| Formula | Space group | Functional | Remark | Highest-frequency Γ mode without LO–TO splitting [cm⁻¹] |
|---|---|---|---|---|
| scandium tungsten oxide Sc2WO6 | P321, #150 | r2SCAN | without LO-TO splitting | 850 |